| Compound | Symmetry | System | Functional | Remark | Energy of cleavage [J/m2] |
|---|---|---|---|---|---|
| In4Te2SeS | Pm | atomically thin sheet, 1 monolayer | PBE+D3(BJ) | - | 0.32 |
| ZrSnSe2Te2 | Pm | sheet, 2 layers | PBE+D3(BJ) | - | 0.37 |
| FeOCl | Pmmn | sheet, 3 layers | optB88-vdW | not the ground state | 0.27 |
| PdNb2S6 | C2/m | sheet, 2 layers | r2SCAN+D3(BJ) | - | 0.47 |
| BN | P-6m2 | atomically thin sheet, layer count 3 | rev-vdW-DF2 | - | 0.38 |
| ordered W0.5Mo0.5S2 | Cm | atomically thin sheet, 1 monolayer | PBE+D3(BJ) | - | 0.54 |
| NbMoSe4 | Cm | atomically thin sheet, layer count 2 | PBE+D3(BJ) | - | 0.67 |
| ε-InSe | - | atomically thin sheet, layer count 3 | PBE+D3(BJ) | - | 0.31 |
| BP | P63/mmc | atomically thin sheet, layer count 2 | LDA | - | 0.17 |
| HfSn2SSe5 | Cm | sheet, 2 layers | PBE+D3(BJ) | - | 0.36 |
| Ta2PdS6 | C2/m | atomically thin sheet, layer count 2 | rev-vdW-DF2 | - | 0.38 |
| SbNbSe4 | P2/m | atomically thin sheet, layer count 2 | PBE+D3(BJ) | - | 0.45 |
| α-MoO3 | - | atomically thin sheet, layer count 2 | LDA | - | 0.41 |
| TiSSe | P63mc | sheet, 3 layers | optB88-vdW | - | 0.38 |
| 4H-SnS2 | - | atomically thin sheet, layer count 2 | PBE+D3(BJ) | - | 0.33 |
| TaReS4 | Pm | atomically thin sheet, 1 monolayer | PET-OMat-S+D3(BJ) (machine-learned potential) | - | 0.53 |